First-principles data

[LDA] Li2CdSiS2Se2 (space group Pc) (remark: doubtful: it includes the strain energy of another functional's geometry): ΔE vs. Fmm2 order = -3.697 meV per atom